Computed values

## Cs2Np2SnSe6 (C2/m)
r2SCAN+rVV10 shifted to the HSE06 gap results
refractive index along c* at a wavelength of 589 nm: 2.40
refractive index along the b axis at 589 nm: 2.63
refractive index along the a axis at 589 nm: 2.63

## Li2ThSnCl8 (lithium thorium tin chloride) (P-1)
r2SCAN+rVV10 shifted to the HSE06 gap results
RI at 589 nm (vibration direction 31° from b): 1.82
RI at 589 nm (vibration direction 38° from a): 1.90
RI at 589 nm (7° from the c axis): 1.94